Computed values

r²SCAN run on bismuth tantalate (BiTaO4) [P-1], at 300 kelvin finished: lattice thermal conductivity within one 100 nm grain (a) = 1.7 W/(m K), lattice thermal conductivity within one 100 nm grain (b) = 1.6 W/(m K), lattice thermal conductivity within one 100 nm grain (c) = 2.2 W/(m K)
GGA-PBEsol run on Ni3InSn2 [P6/mmm] finished: lattice constant a = 5.253 Å, lattice constant c = 4.215 Å, density = 8.710 g/cm³, mean distance to the nearest neighbour = 2.601 Å
HSE06 with spin–orbit coupling run on Al0.8125Ga0.1875N/Al0.9375Ga0.0625N interface, strained to AlN (0001) finished: electron barrier from the first layer into the second = 0.245 eV, theoretical first layer's gap = 5.180 eV, theoretical second layer's gap = 5.474 eV
r²SCAN run on BiScTeO6 [P-31c] finished: rms displacement along one axis at 298 K (Bi) = 0.082 Å, rms displacement along one axis at 298 K (Sc) = 0.077 Å, rms displacement along one axis at 298 K (Te) = 0.061 Å, rms displacement along one axis at 298 K (O) = 0.087 Å